Computed values

Q: What does DFT (PBEsol) give for h-TiAl2 (-1% equibiaxial strain in (100))?
A: The wavenumber of the lowest-lying optical phonon at the Brillouin zone centre (negative if imaginary) is 218.8 cm^-1.

Task: estimate the r²SCAN+D3(BJ) result for a 2D sheet of trigonal IrSF (P3m1, No. 156) (4 layers thick).
Answer: cleavage energy Ecl 0.55 J m-2

Q: What does DFT (PBEsol) give for cubic Zn2Se3O (Pn-3m, No. 224)?
A: The formation energy per atom is 0.12 eV per atom.

Q: What does r²SCAN+rVV10 give for amorphous La59Ti28Al8Hf5 oxide (remark: a learned potential made the glass)?
A: The phonon heat capacity Cv(100 K) in the harmonic approximation is 0.181 J/(g K), the phonon heat capacity Cv(150 K) in the harmonic approximation is 0.262 J/(g K), the phonon heat capacity Cv(200 K) in the harmonic approximation is 0.321 J/(g K), the phonon heat capacity Cv(250 K) in the harmonic approximation is 0.363 J/(g K), the phonon heat capacity Cv(300 K) in the harmonic approximation is 0.393 J/(g K) and the phonon heat capacity Cv(400 K) in the harmonic approximation is 0.431 J/(g K).

Q: What does r²SCAN+D3(BJ) give for NbSe2H (R3m)?
A: The average volume per atom is 16.8 A^3/atom.

Q: What does HSE06 hybrid DFT give for orthorhombic BaSn2S5 (Pccn, No. 56)?
A: The calculated energy band gap is 2.52 eV.
Experiment gives BaSn2S5 (orthorhombic) a band gap of 2.35 eV (single crystal, approximate value).

Q: What does r2SCAN meta-GGA give for monoclinic NaLa(NH2)4 (Cc, No. 9)?
A: The energy separation ΔE to the next valence band is 0.00 eV.

Task: estimate the r2SCAN meta-GGA result for Sr3RhAg (P21/c).
Answer: ρλ figure of merit along the worst transport axis 51.6 ×10⁻¹⁶ Ω m²

Q: What does r²SCAN+rVV10 give for trigonal Ta2CSeS (P3m1, No. 156)?
A: The elastic tensor component C11 is 284 GPa, the elastic tensor component C12 is 59.1 GPa, the elastic tensor component C13 is 18.4 GPa, the elastic tensor component C33 is 73.8 GPa and the elastic tensor component C44 is 18.4 GPa.

Q: What does r²SCAN+rVV10 give for triclinic C12H14N4O3 (P-1, No. 2)?
A: The convex hull distance ΔE_hull is 252 meV/atom, the E_coh is 4.81 eV per atom and the crystallographic density Dx is 1.46 g/cm^3.

Q: What does r2SCAN meta-GGA give for orthorhombic HfCrMn (Imma, No. 74)?
A: The abs. cross section per particle volume (small sphere in water, 400–700 nm) is 13 μm²/μm³ and the abs. cross section per particle volume (small sphere in water, 700–1350 nm) is 4.2 μm²/μm³.

Q: What does r2SCAN meta-GGA give for orthorhombic LaAu2Zn (Pnma, No. 62)?
A: The avg. Bader charge (La) is 1.61 e, the avg. Bader charge (Au) is -0.93 e and the avg. Bader charge (Zn) is 0.25 e.

Q: What does r²SCAN+U+rVV10 shifted to the HSE06 gap give for MnGeO2Br (P21/m)?
A: The long-wavelength index of refraction is 2.41, the high-frequency dielectric constant is 5.82, the refractive index at 589 nm is 2.01, the static electronic birefringence is 0.701, the optical birefringence at 589 nm is 1.503 and the photon energy at which the direct absorption coefficient reaches 1 μm⁻¹ is 1.71 eV.

Q: What does r2SCAN meta-GGA give for monoclinic ThHfNb2C4 (P2/m, No. 10)?
A: The net magnetic moment μ is 0.00 μB/atom.

Q: What does r2SCAN meta-GGA give for MgZn3SeS2Te (Amm2)?
A: The formation energy per atom is -0.97 eV per atom.

Q: What does GFN1-xTB (tight binding) give for tetragonal Ga3BP4 (P-4m2, No. 115) (ordered variant in P-4m2)?
A: The average volume per atom is 19.8 A^3/atom.

Q: What does r²SCAN + spin-orbit coupling give for mobile electrons in orthorhombic Sr2SnS3 (Immm, No. 71)?
A: The maximum PF/τ at room temperature is 29 ×10¹⁰ W/(m K² s), the maximum PF/τ at 600 K is 75 ×10¹⁰ W/(m K² s) and the maximum PF/τ at 900 K is 110 ×10¹⁰ W/(m K² s).

Q: What does r2SCAN meta-GGA give for Ti2Ni2Cu2GaAl (P-4m2)?
A: The ⟨V_Bader⟩(Ti) is 9.7 Å³, the ⟨V_Bader⟩(Ni) is 16.1 Å³, the ⟨V_Bader⟩(Cu) is 14.7 Å³, the ⟨V_Bader⟩(Ga) is 14.1 Å³ and the ⟨V_Bader⟩(Al) is 7.7 Å³.

Task: estimate the r2SCAN meta-GGA result for triclinic V2Mo13 (P-1, No. 2).
Answer: ⟨V_Bader⟩(V) 10.8 Å³ and ⟨V_Bader⟩(Mo) 16.0 Å³

Q: What does r²SCAN+rVV10 give for orthorhombic AuAlS2 (Cmme, No. 67)?
A: The electron effective mass along the b axis is 0.22 mₑ, the electron effective mass along a is 0.50 mₑ and the electron m* (∥ c) is 1.4 mₑ.

Task: estimate the r2SCAN meta-GGA result for LiSiON (Pca21).
Answer: pressure coefficient of the highest-frequency mode 5.1 cm-1/GPa, Grueneisen coefficient of the highest-lying vibrational mode 0.54, lowest mode gamma of vibrations at 50 cm-1 or higher 0.22 and bulk modulus (K) 110 GPa

Q: What does HSE06 hybrid DFT give for tetragonal AgInTe2 (I-42d, No. 122) (+2.25% [110] uniaxial strain)?
A: The calculated Eg^dir is 0.954 eV, the strain energy per atom is 2.123 meV/atom and the uniaxial tensile stress (negative in compression) is 0.886 GPa.
In experiments on unstrained AgInTe2 (I-42d), the smallest direct gap is 1.12 eV (300 K, absorption).

Task: estimate the DFT (PBEsol) result for the (111) surface of cubic Fe3As (Pm-3m, No. 221) (4.1 Å thin film).
Answer: avg. NN distance rNN 2.431 angstrom, slab thickness between the outermost nuclei 2.416 angstrom and minimum atomic pair distance r_min 2.389 angstrom

Q: What does r²SCAN with HSE06 band edges give for the Zr(Ti) defect in rhombohedral Pb2ZrTiO6 (R3m, No. 160)?
A: The no. of unpaired electrons for defect charge +1 is 1 and the no. of unpaired electrons for defect charge 0 is 0.00.